PBEsol+DMFT gives Pd<sub>8</sub>CuAg (P4/m) a Sommerfeld parameter γ of 47.11 mJ/(mol K²). PBEsol+DMFT gives Sr3Ru2O7 (I4/mmm) (+3.6% shear strain between [110] and [001]) a Sommerfeld parameter γ of 59.63 mJ/(mol K²). Experimentally, unstrained Sr3Ru2O7 (Ccce) has a Sommerfeld coefficient of 220 mJ/(mol K²) (specific heat). PBEsol+DMFT gives Fe2AlB2 (P4/mbm) a Sommerfeld parameter γ of 32.905 mJ/(mol K²). PBEsol+DMFT predicts that TiO (P-62m) (+4.5% biaxial strain in the (0001) plane, other dimensions held) has a Sommerfeld parameter γ of 0.810 mJ/(mol K²). PBEsol+DMFT predicts that Ca<sub>3</sub>SnNb<sub>2</sub>O<sub>9</sub> (P-3m1) has a Sommerfeld parameter γ of 16.54 mJ/(mol K²). PBEsol+DMFT gives Ni<sub>7</sub>Pb (P-6m2) a Sommerfeld parameter γ of 108.32 mJ/(mol K²). PBEsol+DMFT gives Na<sub>2</sub>NiCuAs<sub>2</sub> (P-6m2) a Sommerfeld parameter γ of 8.334 mJ/(mol K²). PBEsol+DMFT gives MgV<sub>2</sub>Se<sub>4</sub> (C2/m) a Sommerfeld parameter γ of 30.702 mJ/(mol K²). PBEsol+DMFT predicts that TiZnGa (P63/mmc) has a Sommerfeld parameter γ of 3.657 mJ/(mol K²). PBEsol+DMFT gives Co<sub>3</sub>CuAl<sub>3</sub> (R3m) a Sommerfeld parameter γ of 68.229 mJ/(mol K²). PBEsol+DMFT gives ZrFe4Au (F-43m) (-0.5% biaxial strain in the (001) plane) a Sommerfeld parameter γ of 191.40 mJ/(mol K²). PBEsol+DMFT predicts that the (101) surface of Ni8P (I4/mmm) (9.4 Å film) has a Sommerfeld parameter γ of 94.68 mJ/(mol K²). PBEsol+DMFT predicts that WMo<sub>2</sub>Cr (F-43m) has a Sommerfeld parameter γ of 5.820 mJ/(mol K²). PBEsol+DMFT predicts that HfFe<sub>4</sub>Zr (F-43m) (under uniaxial strain of +1% in the [001] direction) has a Sommerfeld parameter γ of 54.072 mJ/(mol K²). PBEsol+DMFT predicts that ZrTi<sub>5</sub>Sn<sub>2</sub>O (Cm) has a Sommerfeld parameter γ of 27.396 mJ/(mol K²). PBEsol+DMFT predicts that Zn3Ir3Co2 (Pmmm) (1 + 1 superlattice) has a Sommerfeld parameter γ of 61.464 mJ/(mol K²).